Computed values

intermetallic MgV4Os5 (P4/mmm, #123) by r2SCAN → E_form -0.30 eV per atom
BeB2O4 (Cc, #9) by r2SCAN → E_form -2.68 eV per atom
rock-salt gallium mononitride (Fm-3m, #225) by HSE06+D3 → E_form -0.25 eV per atom [experiment: GaN (P63mc): formation enthalpy -37.7 kcal/mol, or -0.817 eV/atom (N2 equilibrium pressure)]
TiTaTe4 (titanium tantalum telluride) (C2/m, #12) by r2SCAN+rVV10 → E_form -0.61 eV per atom
Sc2Se3 (C2/c) by PBEsol → E_form -1.70 eV per atom
HfCuGe2 (hafnium copper germanide) (P4/nmm, #129) by r2SCAN+SOC (remark: doubtful: it includes the strain energy of another functional's geometry) → E_form -0.41 eV per atom
Co2IrSn (P21/m) by r2SCAN → E_form 0.10 eV per atom
La4Si2O7Se3 (I41/amd) by r2SCAN → E_form -3.16 eV per atom